We ran MACE-MPA-0 (machine-learned potential) on intermetallic Ti3Fe4 (I4/mmm) and found that its Voigt–Reuss–Hill shear modulus is 66.09 GPa, its isotropic Young's modulus in the Voigt–Reuss–Hill (VRH) scheme is 171.1 GPa, its stiffness matrix element C11 is 231.3 GPa, its stiffness matrix element C12 is 117.3 GPa, its stiffness matrix element C13 is 97.76 GPa and its stiffness matrix element C33 is 178.1 GPa. We ran PET-OMat-S (machine-learned potential) on HfAuIn (F-43m) and found that its Voigt–Reuss–Hill shear modulus is 49.26 GPa, its isotropic Young's modulus in the Voigt–Reuss–Hill (VRH) scheme is 129.1 GPa, its stiffness matrix element C11 is 165.7 GPa, its stiffness matrix element C12 is 86.87 GPa, its stiffness matrix element C44 is 57.18 GPa and its νH is 0.310. We ran DFT-PBEsol on BaKO6WY (F-43m) and found that its Voigt–Reuss–Hill shear modulus is 79.50 GPa, its isotropic Young's modulus in the Voigt–Reuss–Hill (VRH) scheme is 201.9 GPa, its stiffness matrix element C11 is 305.1 GPa, its stiffness matrix element C12 is 66.70 GPa and its stiffness matrix element C44 is 60.30 GPa. We ran r2SCAN+D3(BJ) on Bi2S3Sb2 (R-3m) and found that its Voigt–Reuss–Hill shear modulus is 20.75 GPa, its isotropic Young's modulus in the Voigt–Reuss–Hill (VRH) scheme is 52.08 GPa, its stiffness matrix element C11 is 94.39 GPa, its stiffness matrix element C12 is 29.70 GPa, its stiffness matrix element C13 is 25.40 GPa and its stiffness matrix element C33 is 29.16 GPa.